{"compound": "Sc2FeCo3", "space_group": "R-3m", "method": "TM", "total magnetic moment [μB per formula unit]": 4.69}
{"compound": "ThGa3", "space_group": "P63/mmc", "method": "r2SCAN", "net moment m per formula unit [μB]": 0.00}
{"compound": "LiAg7Cd4Si4S16", "space_group": "P1", "method": "r2SCANh", "M_tot [μB per formula unit]": 0.00}
{"compound": "Ni16ZrSi15O48", "space_group": "P1", "method": "r2SCAN+U", "total magnetic moment [μB per formula unit]": 0.00}
{"compound": "Ta2MoH2", "space_group": "I4/mmm", "method": "r2SCAN", "magnetic moment [μB per formula unit]": 0.00}
{"compound": "Cs2Ag2ZrTe4", "space_group": "C222", "method": "HSE06", "magnetic moment per formula unit [μB]": 0.00}
{"compound": "LaCu4P3", "space_group": "P4/nmm", "method": "r2SCAN", "total spin moment [μB per formula unit]": 0.00}
{"compound": "U3NiRu2Al3", "space_group": "P-62m", "method": "r2SCAN", "net moment m per formula unit [μB]": 0.00}
{"compound": "Ag3InHfO5", "space_group": "P31m", "method": "r2SCAN+rVV10", "net magnetic moment [μB/formula unit]": 0.00}
{"compound": "Nd2TiO2N2", "space_group": "Cmce", "method": "r2SCAN", "remark": "4f moments left out", "total magnetic moment [μB per formula unit]": 0.00}
{"compound": "Pd3Ag5", "space_group": "R-3m", "method": "r2SCAN", "total magnetic moment per formula unit [μB]": 0.00}
{"compound": "Li3Ni6Cu3Si4", "space_group": "F-43m", "method": "r2SCAN", "magnetic moment [μB/formula unit]": 0.00}
{"compound": "MgIr2CoC", "space_group": "P4/mmm", "method": "MS-B86bl", "remark": "another spin order may be lower", "magnetic moment per formula unit [μB]": 1.55}
{"compound": "Na7Ca4Bi5", "space_group": "I-4", "method": "r2SCAN", "magnetic moment [μB/formula unit]": 0.00}
{"compound": "K3Rh2", "space_group": "P3", "method": "r2SCAN", "remark": "the magnetic order is undecided", "net moment per formula unit [μB]": 0.08}
{"compound": "MoSiO5", "space_group": "P212121", "method": "r2SCAN+U+rVV10", "total spin moment [μB per formula unit]": 0.00}
{"compound": "cerium gallate", "space_group": "Pm-3m", "method": "PBEsol+D3", "remark": "another spin order may be lower", "magnetic moment [μB/formula unit]": 1.0}
{"compound": "TiTc3", "space_group": "P4/mmm", "method": "r2SCAN", "magnetic moment per formula unit [μB]": 0.00}
{"compound": "La2CdO2Se2", "space_group": "P42/nmc", "method": "r2SCAN", "magnetic moment per formula unit [μB]": 0.00}
{"compound": "Pt2Si", "space_group": "P-62m", "method": "r2SCAN", "magnetic moment [μB/formula unit]": 0.00}
{"compound": "TiFe2Al", "space_group": "P4/mmm", "method": "HSE06", "net magnetic moment [μB/formula unit]": 0.07}
{"compound": "RbKFe2S4", "space_group": "C2", "method": "r2SCAN+rVV10", "net magnetic moment [μB/formula unit]": 0.00}
{"compound": "AlSb", "space_group": "F-43m", "method": "HSE06", "magnetic moment per formula unit [μB]": 0.00}
{"compound": "Sr2RuZnO6", "space_group": "C2/m", "method": "PBEsol+SOC", "magnetic moment per formula unit [μB]": 1.98}